r²SCAN+D4 run on TiGeTe2Se [Pnma] finished: density = 5.49 g/cm³, energy above competing phases = 21 meV/atom